Simulation summary

SnGaV₄N₂ (space group P6̄m2) by DFT (r2SCAN) -> mean-field estimate of the ordering temperature 807 K, paramagnetic Curie–Weiss temperature -636 K, magnon bandwidth 452 meV
GaGeV8S16 (space group P-4m2) by DFT (r2SCAN) -> mean-field estimate of the ordering temperature 429 K, paramagnetic Curie–Weiss temperature -1.5 K
CoNa₂S₂ (space group Ibam) by DFT (r2SCAN) -> mean-field estimate of the ordering temperature 475 K, paramagnetic Curie–Weiss temperature -496 K, magnon bandwidth 90 meV, spin-wave velocity v_sw (maximum) 40 km/s
Fe₂WV (space group P4/mmm) by DFT (r2SCAN) -> mean-field estimate of the ordering temperature 1130 K, paramagnetic Curie–Weiss temperature -1080 K, magnon bandwidth 614 meV
FeAl5 (space group Pmma) by DFT (r2SCAN) -> mean-field estimate of the ordering temperature 217 K, magnon bandwidth 293 meV, spin-wave velocity v_sw (maximum) 66 km/s
Hf6FeTe2 (space group P-62m) by DFT (r2SCAN) -> mean-field estimate of the ordering temperature 233 K, paramagnetic Curie–Weiss temperature 233 K
MnCd₃I₈ (space group R3̄m) by r2SCAN+U+rVV10 -> mean-field estimate of the ordering temperature 3.1 K, paramagnetic Curie–Weiss temperature -8.9 K
Ag₅Ca₃F₁₂ (space group P6̄2m) by DFT (r2SCAN) -> mean-field estimate of the ordering temperature 165 K, paramagnetic Curie–Weiss temperature 165 K, magnon bandwidth 396 meV
MnSr₂BaSe₄ (space group Cmcm) by DFT (r2SCAN) -> mean-field estimate of the ordering temperature 132 K, paramagnetic Curie–Weiss temperature -152 K, magnon bandwidth 15 meV